DFT results

When Ca$_3$CuZn (C2/m, No. 12) is calculated with DFT-r2SCAN, the worst-axis ρ$_{0λ}$ is 26.2 ×10⁻¹⁶ Ω m².
We ran DFT-r2SCAN on Al$_4$CeIrSi$_2$ (P4/mmm, No. 123) and found that its worst-axis ρ$_{0λ}$ is 45.6 ×10⁻¹⁶ Ω m².
When SrPt2Sb2 (P4/nmm) is calculated with DFT-r2SCAN, the worst-axis ρ$_{0λ}$ is 41.3 ×10⁻¹⁶ Ω m².
When HfTa5W6 (Immm) is calculated with DFT-r2SCAN, the worst-axis ρ$_{0λ}$ is 8.18 ×10⁻¹⁶ Ω m².